Sc₂Mg (P3̄m1) | r²SCAN | free-carrier plasma frequency: 3.25 eV | RMS Fermi velocity: 4.21 ×10⁵ m/s | product of resistivity and mean free path: 20.4 ×10⁻¹⁶ Ω m² | minimum unscreened plasma frequency: 2.78 eV | maximum plasma frequency: 3.47 eV | ρλ product along the best axis: 17.5 ×10⁻¹⁶ Ω m²
4H-SiC (P6₃mc), complex formed by H at an interstitial site and Ti at the Si position | HSE | Eb (Ti_Si[0] + Hᵢ[+] → (Ti_Si-Hᵢ)[+], energy released on pairing): 0.91 eV | Eb (Ti_Si[0] + Hᵢ[-] → (Ti_Si-Hᵢ)[-], energy released on pairing): 0.78 eV
InSb2Se3 (P-3m1), neutral Sb interstitial, 48-atom cell, from the pure elements | MS1 (remark: doubtful: it includes the strain energy of another functional's geometry) | defect formation enthalpy ΔHf: 2.05 eV
Hf₂S (P6₃/mmc) | PBEsol + SOC | a-axis resistivity at room temperature: 47 uOhm cm | ρc(300 K): 41 uOhm cm
CuAgHgSnSe2Te2 (C2) | r²SCAN | DOS within ~0.4 eV of EF: 0.158 states/eV per atom | highest Γ-point phonon frequency of the simulation cell: 204.2 cm-1 | energy relative to the composition-weighted average of Ag₂HgSnSe₂Te₂ and Cu₂HgSnSe₂Te₂ in their Fmm2 forms: -2.827 meV per atom
FeGa2Al6 (I4/mmm) | r²SCAN | crystal density: 4.28 g/cm^3 | formation energy ΔEcp relative to the most competing phases: 111 meV per atom | cohesion energy: 3.54 eV/atom | density of states at the Fermi level: 0.38 per eV per atom
CuCd₂GaS₄ (Cm) | r²SCAN | band gap pressure coefficient: 59.4 meV/GPa | calculated ∂Eg/∂(ln V): -3.77 eV | calculated aV (lowest direct gap): -3.77 eV | K: 63.5 GPa
C₂H₆N₁₀S₂ (P1̄), (001) in-plane biaxial strain of -1% | optB88-vdW | calculated bandgap: 2.25 eV